Mg2V2O7 (C2/m) by r²SCAN shifted to the HSE06 gap → onset of direct absorption at 1 per μm 4.18 eV, calculated onset above band gap 0.19 eV, onset of direct absorption at 10 per μm 4.23 eV, direct absorption at 589 nm 0.00 per μm, efficiency of an ideal solar cell 0.5 μm thick by direct absorption 0.0 %
BaAgF₄ (barium silver fluoride) (I4/mcm) by r²SCAN shifted to the HSE06 gap → onset of direct absorption at 1 per μm 3.17 eV, calculated onset above band gap 0.10 eV, onset of direct absorption at 10 per μm 3.17 eV, direct absorption at 589 nm 0.00 per μm, efficiency of an ideal solar cell 0.5 μm thick by direct absorption 0.5 %
RbK₃Tl₄Cl₈ (rubidium potassium thallium chloride) (R3̄m) by r²SCAN+rVV10 shifted to the HSE06 gap → onset of direct absorption at 1 per μm 4.76 eV, calculated onset above band gap 0.28 eV, onset of direct absorption at 10 per μm 5.21 eV, direct absorption at 589 nm 0.00 per μm, efficiency of an ideal solar cell 0.5 μm thick by direct absorption 0.0 %
CsNiTiOF₅ (Imma) by r²SCAN+U shifted to the HSE06 gap → onset of direct absorption at 1 per μm 4.58 eV, calculated onset above band gap 0.03 eV, onset of direct absorption at 10 per μm 4.87 eV, direct absorption at 589 nm 0.00 per μm, efficiency of an ideal solar cell 0.5 μm thick by direct absorption 0.0 %
Na₃Nd(BO₃)₂ (P2₁/c) by r²SCAN shifted to the HSE06 gap (remark: 4f levels left out) → onset of direct absorption at 1 per μm 6.36 eV, calculated onset above band gap 0.72 eV, onset of direct absorption at 10 per μm 7.23 eV, direct absorption at 589 nm 0.00 per μm, efficiency of an ideal solar cell 0.5 μm thick by direct absorption 0.0 %